DFT results

| Formula | Symmetry | Theory | Remark | Result |
|---|---|---|---|---|
| GaAl3Sb2As2 | Amm2 | AM05 | - | volume of the unit cell (16 atoms) 419.3 Å³ |
| Ta2MoB2 | P4/mbm | r2SCAN | - | volume of the unit cell 121.1 Å³; number of atoms in the cell 10 |
| Re4Ta6BaAs4 | P4/mmm, no. 123 | r2SCAN+rVV10 | - | volume of the unit cell (Z = 1) 288.3 Å³ |
| Co2FeVTa2 | C2/m, no. 12 | r2SCAN | - | volume of the unit cell (12 atoms) 155.2 Å³ |
| In2S2Te | I4/mmm, no. 139 | r2SCAN | - | volume of the unit cell (Z = 2) 239.2 Å³; volume per atom 23.92 Å³ |
| NbO2F | Pmma, no. 51 | r2SCAN+rVV10 | - | volume of the unit cell (Z = 2) 119.2 Å³ |
| GaCa2GeN | P2_1/m, no. 11 | r2SCAN | - | volume of the unit cell (10 atoms) 201.8 Å³; volume per atom 20.18 Å³ |
| Nb3SnTe6 | P6322 | BEEF-vdW | - | volume of the unit cell (20 atoms) 599.7 Å³ |
| Pd4GeSi | C2/m, no. 12 | PET-OMat-S (machine-learned potential) | doubtful | volume of the unit cell (12 atoms) 195.3 Å³; volume per atom 16.27 Å³ |
| ScAgSe2 | I-42d, no. 122 | PET-MAD-S 1.6 (machine-learned potential) | - | volume of the unit cell (Z = 4) 442.9 Å³ |
| AlCd | Pm-3m, no. 221 | PET-MAD-S 1.6 (machine-learned potential) | - | volume of the unit cell 39.26 Å³; number of atoms in the cell 2; volume per atom 19.63 Å³ |
| Ni3Hf3Sb4 | I-43d, no. 220 | PBEsol | - | volume of the unit cell (40 atoms) 724.4 Å³ |